Calculated properties

With DFT (PBEsol), we obtain for In2SbAsS6Se2 in P1, No. 1 a unit-cell volume of 320.8 Å³, a number of formula units Z of 1 and a volume per atom of 26.73 Å³.